First-principles data

HfSiC₂ in P6₃mc by PBEsol => lowest optical-branch frequency at the BZ center (negative for an imaginary mode) 45.76 cm-1
NaGdTiO₄ in P4/nmm by r²SCAN => splitting between the top valence band and the next same-spin band 0.00 eV
RbCdRhCl6 in P312 by r²SCAN+rVV10 => principal EFG component Vzz at the Rb site -3.62 ×10²¹ V/m², EFG asymmetry (Rb) 0.00, absolute value of the nuclear quadrupole coupling constant of rubidium 11.7 MHz, highest Rb NQR frequency 5.85 MHz, principal EFG component Vzz at the Cd site 3.29 ×10²¹ V/m², EFG asymmetry (Cd) 0.00
rutile titania in P4₂/mnm, Nb–vacancy complex (NbTi–VTi) by HSE06 (remark: sensitive to the host's soft mode) => association energy (positive = bound) for Fermi level in the middle of the gap 0.32 eV, association energy (positive = bound) for Fermi level at the host's own trapped electron's level 0.21 eV
TiMnPd₂ in I4/mmm by r²SCAN => formation energy per atom -0.5 eV/atom
Ti3Pt4Bi2Sb2 in I-42m, (101) surface, ending in half a plane of Bi over Pt, from the bulk band edges by HSE06 => valence band maximum below the vacuum level 4.6 eV
1T-NbS2 in P-3m1, +2% uniaxial strain along [11-20], other dimensions held by vdW-DF => calculated VBM–CBM gap 0.0 eV [experiment: unstrained NbS2 (phase not stated): band gap 0 eV (a metal, no gap)]
orthorhombic perovskite calcium zirconium oxide (100), terminated by 2 O, with CaO beneath by r²SCAN => surface relaxation Δz of the outer O atoms (relative to the slab center, outward positive) -0.29 Å
Ag₂MgGaS₄ in I4̄ by HSE06 => calculated Eg (one spin channel) 2.88 eV
GaRhF₆ in R3̄, n-type carriers by r²SCAN + spin-orbit coupling => peak τ-scaled power factor σS²/τ at room temperature 20 ×10¹⁰ W/(m K² s), peak τ-scaled power factor σS²/τ at 600 K 35 ×10¹⁰ W/(m K² s), peak τ-scaled power factor σS²/τ at 900 K 39 ×10¹⁰ W/(m K² s)
RbSnCl₂F in P2₁/m by r²SCAN+rVV10 => atomic volume 25 Å3/atom
MgPdCuZn in F4̄3m by r²SCAN => mean atoms-in-molecules (AIM) charge on Mg 1.59 e, mean atoms-in-molecules (AIM) charge on Pd -1.21 e, mean atoms-in-molecules (AIM) charge on Cu -0.49 e, mean atoms-in-molecules (AIM) charge on Zn 0.11 e
zinc-blende BP in F-43m, O on P's site, in the growth that favours it most by r²SCAN with HSE06 band edges => E_form at the VBM (q = +1) 3.89 eV, E_form at the VBM (q = 0) 4.38 eV, E_form at the VBM (q = -1) 6.23 eV
LaAsTe in Pnma by r²SCANh => net magnetization 0.0 μ_B/atom
Cu2InAlTe4 in I-42m, F on Te's site, in the growth that favours it most by r²SCAN+rVV10 with HSE06 band edges => formation energy with the Fermi level at midgap 2.37 eV
Ni3Rh2Te8 in C2/m by r²SCAN => Ni 3d projected DOS at the Fermi level (states/eV per Ni atom) 0.60, Rh 4d projected DOS at the Fermi level (states/eV per Rh atom) 0.55, Te 5s projected DOS at the Fermi level (states/eV per Te atom) 0.042, Te 5p projected DOS at the Fermi level (states/eV per Te atom) 0.43
Ag₈MnSe₆ in Pmn2₁ by r²SCAN => silver 4d occupation number per atom 9.8, EF-referenced center of mass of the occupied Ag 4d partial DOS -3.90 eV, manganese 3d occupation number per atom 5.4, EF-referenced center of mass of the occupied Mn 3d partial DOS -3.01 eV, selenium 4p occupation number per atom 4.8, EF-referenced center of mass of the occupied Se 4p partial DOS -2.96 eV
EuCoRuSi₂ in I4̄m2 by PBEsol => polycrystalline Poisson's ratio ν (Hill average) 0.235, longitudinal wave velocity of the polycrystalline aggregate 5.577 km s⁻¹, isotropic aggregate VS 3.284 km s⁻¹, θD from the mean sound velocity 431.1 K
YHf₂P₃ in Immm by r²SCAN => free-carrier plasma energy without interband screening 5.52 eV, minimum unscreened plasma energy over polarizations 4.98 eV, position of the lowest plasmon resonance 18.60 eV, solar absorptance αs (opaque) 47 %, daylight transmittance of a 10 nm film 49 %, spectral extent of optical hyperbolicity 0.00 eV
U₂HfSe₆ in C2/m by r²SCAN+rVV10 => magnetization 0.18 T
Rh₅GaB₂ in Immm by r²SCAN => principal EFG component Vzz at the Ga site 5.73 ×10²¹ V/m², EFG asymmetry (Ga) 0.40, absolute value of the nuclear quadrupole coupling constant of gallium 23.7 MHz, highest Ga NQR frequency 12.2 MHz, principal EFG component Vzz at the B site -0.37 ×10²¹ V/m², EFG asymmetry (B) 0.10
ordered Sr₀.₅Ca₀.₅F₂ in I4₁/amd by r²SCAN => 1D u_rms(Sr) at 298 K 0.080 Å, 1D u_rms(Ca) at 298 K 0.083 Å, 1D u_rms(F) at 298 K 0.099 Å
sulvanite-type copper tantalum sulfide, Cl incorporated on the S sublattice (ClS) by HSE06 => E(0/+) - E_VBM 1.90 eV, E_CBM - E(0/+) 1.02 eV, E(-/0) - E_VBM 2.74 eV, E_CBM - E(-/0) 0.18 eV
PuOCl₄ in I4/m by r²SCAN+rVV10 => net magnetization 0.0 μ_B/atom